Calculations on Ti₄CrC₅ [R3̄m] with r2SCAN+SOC yield a Cr orbital moment for magnetization along the c axis of -0.035 μ_B and an orbital moment per Cr atom (M ∥ a) of -0.017 μ_B.

With PBEsol0+SOC, we obtain for fergusonite LuNbO₄ (+1% biaxial strain in the (001) plane) an average volume per atom of 12 Å³ per atom.

Calculations on the (211) facet of Zr₆AuBi [Pm3̄] (terminated by 2 Zr over Zr₂AuBi) with r²SCAN yield an isotropic part of the surface stress tensor (positive for tension) of 1.8 N/m.

Calculations on CrTiSe₃ [P2₁/m] with r²SCAN yield a calculated energy band gap of 0.0 eV.